Simulation summary

crystal & space group & functional & remark & result \\
\hline
C4H9NO & P2_1/c & r2SCAN+rVV10 & - & E_hull 53 meV atom⁻¹; cohesive energy E_c 4.32 eV/atom; crystal density 1.22 g/cm³ \\
Ca2Cs3At2Br5 & I4/mmm & r2SCAN+rVV10 & - & E_hull 0.0 meV atom⁻¹; crystal density 4.40 g/cm³; DFT+SOC formation energy -2.030 eV/atom \\
Ba2HI2Cl & P-4m2 & r2SCAN+rVV10 & - & E_hull 59 meV atom⁻¹; cohesive energy E_c 3.82 eV/atom; crystal density 4.79 g/cm³; DFT+SOC formation energy -1.975 eV/atom \\
CsTb5S8 & C2/m & r2SCAN+rVV10 & 4f levels left out & E_hull 30 meV atom⁻¹; crystal density 5.17 g/cm³ \\